ordered Cd$_{0.5}$Zn$_{0.5}$S in Pmn2$_1$ | PET-MAD-S 1.6 (machine-learned potential) | conventional cell volume (8 atoms): 178.2 Å³
Co$_6$Y$_3$Ge$_5$ in Pmmn | r²SCAN | conventional cell volume (28 atoms): 448.3 Å³ | volume per atom: 16.01 Å³
Hg5S3Se2 in R3m | PBEsol+D3 | conventional cell volume (hexagonal axes): 794.0 Å³ | number of formula units Z: 3
Sn$_2$Ca in P-3m1 | HSE | conventional cell volume: 91.72 Å³ | number of atoms in the cell: 3
CsK2BiF6 in R3 | SevenNet-l3i5 (machine-learned potential) | conventional cell volume (hexagonal axes, 30 atoms): 666.1 Å³
galena (PbS) in Fm-3m | AM05 | conventional cell volume: 207.7 Å³ | number of atoms in the cell: 8
BaSrSn2O4 in P21 | GGA-PBEsol | conventional cell volume (16 atoms): 293.9 Å³ | volume per atom: 18.37 Å³
BiTlKH in P3m1 | r²SCAN | conventional cell volume: 120.2 Å³ | number of atoms in the cell: 4
2H-VSe$_2$ | r2SCAN+rVV10 | conventional cell volume: 123.7 Å³ | number of formula units Z: 2 | volume per atom: 20.62 Å³
ordered SnSSe$_{0.5}$Te$_{0.5}$ in Pm | r2SCAN+rVV10 | conventional cell volume (6 atoms): 157.8 Å³
CuZr$_5$Sb$_3$ in P6$_3$/mcm | r²SCAN | conventional cell volume (18 atoms): 374.0 Å³
baddeleyite-type NbNO | GGA-PBE | conventional cell volume (Z = 4): 129.5 Å³
InRe in P6/mmm | GGA-PBEsol | conventional cell volume (Z = 3): 120.6 Å³ | volume per atom: 20.10 Å³
Cd2Hg2SeSTe2 in Pm | Stillinger-Weber (force field) | conventional cell volume (8 atoms): 239.1 Å³ | volume per atom: 29.89 Å³
AlAg in Cmcm | GGA-PBEsol | conventional cell volume (Z = 4): 132.6 Å³
TcMoNbS$_6$ in P1 | HSE06+D3 | conventional cell volume: 151.1 Å³ | number of atoms in the cell: 9
GaInB$_3$N$_5$ in Cm | MACE-MPA-0 (machine-learned potential) | conventional cell volume (20 atoms): 169.3 Å³
MoP in Pnma | optB88-vdW | conventional cell volume (8 atoms): 119.9 Å³
Li$_2$Si$_5$O$_{11}$ in C2 | r2SCAN+rVV10 | conventional cell volume (Z = 4): 962.6 Å³ | volume per atom: 13.37 Å³
InScCu$_2$O$_4$ in P-3m1 | r²SCAN | conventional cell volume (8 atoms): 105.4 Å³ | volume per atom: 13.18 Å³
Sc2CdGa2 in P4/mbm | HSE (remark: doubtful: it relaxed to a cell whose proportions differ from the given one's by over 8%) | conventional cell volume: 198.3 Å³ | number of formula units Z: 2
MgCs$_2$GeTe$_4$ in Fddd | r2SCAN+rVV10 | conventional cell volume (64 atoms): 2682 Å³ | volume per atom: 41.91 Å³
Zr2Ga in I4/mcm | SevenNet-l3i5 (machine-learned potential) | conventional cell volume: 246.5 Å³ | number of atoms in the cell: 12
Ni$_2$Ca$_5$Sb in I4/mcm | GGA-PBEsol | conventional cell volume: 833.6 Å³ | number of formula units Z: 4